Al3Hf5N in No. 193; DFT-r2SCAN; average interband ε2 from 800 to 2500 nm: 30.2; average 700–1350 nm optical absorption per particle volume for a small spherical nanoparticle in water: 4.9 μm² per μm³; average 400–700 nm optical absorption per particle volume for a small spherical nanoparticle in water: 16.2 μm² per μm³